Formula, Space group, lab value, Theory, Result
B1 titanium monocarbide (TiC), -, heat capacity = 33.88 J/(mol K) (300 K), "r2SCAN, quasi-harmonic to first order, at constant pressure, with the electrons' part, if any", heat capacity at constant pressure at 300 K (r2SCAN) 34.6 J/(mol K)
NaCaCl3, Imm2, -, "PBEsol, harmonic, at constant volume", vibrational heat capacity at 298 K from PBEsol harmonic phonon calculations 118.5 J/(mol K)
Be3B2N, P-6m2, -, "a learned potential, quasi-harmonic to first order, at constant pressure, on a structure that the potential relaxed and DFT didn't", MLIP-predicted specific heat at constant pressure at 300 K 83.4 J/(mol K)
AgGaTe2, I-42d, "linear thermal expansion coefficient = 4.2 10⁻⁶/K, standard entropy = 186.8 J/(mol K) (298 K, EMF)", DFT-PBEsol, lowest q = 0 optical phonon frequency ν_opt (minus sign if imaginary) 31.57 cm⁻¹; mean linear thermal expansivity at 300 K 6.536 ppm/°C; Grüneisen constant γ at 300 K 0.717; Cp (300 K) 96.96 J/(mol K); standard entropy at 298.15 K 177.36 J/(mol K)